Simulation summary

Q: What does r2SCAN + spin-orbit coupling give for holes in CaBiGaB2O7 (Cmm2)?
A: The maximum PF/τ at room temperature is 6.2 ×10¹⁰ W/(m K² s), the maximum PF/τ at 600 K is 8.7 ×10¹⁰ W/(m K² s) and the maximum PF/τ at 900 K is 9.3 ×10¹⁰ W/(m K² s).